Calculated properties

rSCAN gives InTe (Fm-3m) a conventional cell volume of 242.8 Å³ and a number of formula units Z of 4.

PBEsol gives MgLu₂C₂ (P-3m1) a unit cell volume of 73.85 Å³ and a number of atoms in the cell of 5.

SevenNet-l3i5 (machine-learned potential) gives ScV₂N₂Br (P-6m2) a cell volume V of 83.09 Å³ and a number of atoms in the cell of 6.

SCAN predicts that ordered Cs₀.₅Rb₀.₅VN₂ (F-43m) has a cell volume (32 atoms) of 569.3 Å³.

PBE predicts that MgCd2ZnS4 (I-4) has a cell volume of 379.2 Å³ and a number of formula units Z of 2.

r2SCAN gives ZrNb2H6 (Immm) a unit-cell volume (Z = 2) of 148.7 Å³ and a volume per atom of 8.260 Å³.

SevenNet-l3i5 (machine-learned potential) gives CdZrNi₂ (P4/mmm) a conventional cell volume of 64.43 Å³, a number of formula units Z of 1 and a volume per atom of 16.11 Å³.

rev-vdW-DF2 gives Sc₂Ge₂Te₅ (P-3m1) a unit cell volume of 256.8 Å³ and a number of formula units Z of 1.

r2SCAN+rVV10 gives CaGa2I6 (R3) a unit cell volume (hexagonal axes) of 1072 Å³, a number of formula units Z of 3 and a volume per atom of 39.71 Å³.

CHGNet 0.3.0 (machine-learned potential) gives niobium monocarbide (P-6m2) a volume of the conventional unit cell (2 atoms) of 23.71 Å³ and a volume per atom of 11.85 Å³.

MACE-MPA-0 (machine-learned potential) gives MoSiC₂ (P-4m2) a conventional cell volume of 46.20 Å³ and a number of formula units Z of 1.

r2SCAN gives CsPb₃O₆ (C2/m) a volume of the unit cell (20 atoms) of 443.4 Å³.

PBEsol predicts that PbGe₃C (Imm2) has a conventional cell volume of 385.3 Å³ and a number of formula units Z of 4.

r2SCAN gives C16 Zr₂Ni (I4/mcm) a unit cell volume of 219.6 Å³ and a number of formula units Z of 4.

MACE-MPA-0+D3(BJ) (machine-learned potential) gives PbHgSeTe (R3m) a volume of the conventional unit cell (hexagonal axes) of 418.5 Å³ and a number of formula units Z of 3.

PBE predicts that lanthanum magnesium titanate (P2₁/c) has a volume of the conventional unit cell (20 atoms) of 250.0 Å³.